Compound; Space group; Case; Functional; Remark; Longest center-to-vertex distance in the Ni coordination polyhedron [Å]; Volume change [%]
NiAlNa2O4; P2/m, no. 10; external pressure of 2 GPa; r2SCAN; not the ground state; 2.013; -1.342